Simulation summary

Compound; Symmetry; Case; Method; Remark; Formation energy with Fermi level in mid gap [eV]
monoclinic In2Te2Se; Cc; V_Te, lattice site 4a (0.15 0.28 0.9), growth environment most favourable for its incorporation; r2SCAN+rVV10 with HSE06 band edges; further charges may be stable; 1.83
chalcopyrite BeSnAs2; I-42d; C on As's site, in the growth that favours it most; r2SCAN with HSE06 band edges; -; 2.21
orthorhombic HgAg2SiS4; Pmn21; V_Ag, optimal growth conditions for forming the defect; r2SCAN with HSE06 band edges; -; 0.10
GeSeS; P21/c; F on S's site, in the growth that favours it most; r2SCAN+rVV10 with HSE06 band edges; -; 1.22
rhombohedral Pt3Ca2O8; R-3m; N_O, 6c site (0, 0, 0.1), in equilibrium with the host's decomposition products; r2SCAN with HSE06 band edges; further charges may be stable; 2.65
monoclinic arsenic(III) selenide; -; Mg_As, crystallographic site 4e at (0.37, 0.2, 0.76), synthesis conditions most favoring the defect; r2SCAN+rVV10 with HSE06 band edges; further charges may be stable; 1.08
CaFe2O4-type strontium indium oxide; -; H_i, optimal growth conditions for forming the defect; r2SCAN with HSE06 band edges; -; -0.10
CuGeAsS; R3m; interstitial H, in the growth that favours it most; r2SCAN with HSE06 band edges; -; 1.54